Laboratory data

RbLuO2 (α-NaFeO2 type, R-3m, hexagonal axes, Z = 3) by measurement -> conventional cell volume 191.7 Å³
RbScO2 (α, α-NaFeO2 type, R-3m, hexagonal axes, Z = 3, powder) by measurement -> conventional cell volume 175.6 Å³